[r²SCAN+rVV10+SOC] Si4H8N2S2 (C2/c): reciprocal of the direction-averaged inverse hole effective mass = 4.159 m0
[DFT (LDA)] C2Cl4N3As (Cmcm), on the lattice of C2Cl4N3P: reciprocal of the direction-averaged inverse hole effective mass = 1.799 m0